DFT results

trigonal BAl3P2As2 [P3m1, trigonal]; DFT (PBEsol); cell volume 155.0 Å³; number of formula units Z 1
monoclinic Ti2Nb3S4 [C2/m, monoclinic]; DFT (PBEsol); cell volume (Z = 2) 295.7 Å³
orthorhombic Sc6MnGa5 [Immm, orthorhombic]; DFT (r2SCAN); cell volume 449.8 Å³; number of atoms in the cell 24
triclinic Mg2In6Sn [P-1, triclinic]; DFT (r2SCAN); cell volume 227.1 Å³; number of atoms in the cell 9
hexagonal ordered W0.5Mo0.5S2 [P-6m2, hexagonal]; r²SCAN+D3(BJ); cell volume (6 atoms) 107.5 Å³
tetragonal Sr2ZrPbO6 [I4/m, tetragonal]; SevenNet-0 (machine-learned potential); cell volume (20 atoms) 297.1 Å³; volume per atom 14.85 Å³
LiTaPtZn [F-43m]; HSE12s; cell volume 229.3 Å³; number of formula units Z 4; volume per atom 14.33 Å³
orthorhombic Cu2PtSe6 [Pnnm, orthorhombic]; DFT (r2SCAN); cell volume 360.5 Å³; number of formula units Z 2
rhombohedral Ba2SiO3S [R-3m, rhombohedral]; DFT (PBE); cell volume (hexagonal axes) 954.7 Å³; number of formula units Z 6
Ag4Cu3Al [I4/mmm]; EAM (force field); cell volume (Z = 2) 245.9 Å³
hexagonal Na2Nb2(P2O7)3 [P6_3/m, hexagonal]; DFT (r2SCAN); cell volume 907.1 Å³; number of atoms in the cell 62
tetragonal Zr2CoPtCu2Al2 [P-4m2, tetragonal]; hybrid DFT (HSE06); cell volume 120.8 Å³; number of atoms in the cell 8
rhombohedral CsPbCl3 [R-3c, rhombohedral]; DFT (PBEsol); cell volume (hexagonal axes, Z = 6) 1035 Å³; volume per atom 34.51 Å³
trigonal MgGa2SnO6 [P-3m1, trigonal]; rev-vdW-DF2; cell volume (Z = 1) 118.9 Å³
Li2MnCl4 [I-42m]; DFT (PBEsol); cell volume 327.1 Å³; number of atoms in the cell 14
TiPdZnAl [F-43m]; PET-OMAD-S (machine-learned potential); cell volume 233.9 Å³; number of formula units Z 4; volume per atom 14.62 Å³